DFT results

## CoMoTeO6 (P21212)
r2SCAN+U+rVV10 results
elastic constant C44: 18.7 GPa
elastic constant C55: 25.7 GPa
elastic constant C66: 53.0 GPa

## Mg6CdZnO8 (P4/mmm)
DFT (r2SCAN) results
elastic constant C11: 276 GPa
elastic constant C12: 107 GPa
elastic constant C13: 108 GPa
elastic constant C33: 287 GPa
elastic constant C44: 122 GPa
elastic constant C66: 119 GPa

## BiSb3Se6 (#11)
r2SCAN+rVV10 results
elastic constant C44: 3.2 GPa
elastic constant C55: 9.1 GPa
elastic constant C66: 22.1 GPa
elastic constant C15: 5.9 GPa
elastic constant C25: 4.1 GPa
elastic constant C35: -1.9 GPa

## Ni2Ga2Ge (#164)
DFT (r2SCAN) results
elastic constant C11: 208 GPa
elastic constant C12: 99.6 GPa
elastic constant C13: 77.4 GPa
elastic constant C33: 268 GPa
elastic constant C44: 69.8 GPa
elastic constant C14: -2.1 GPa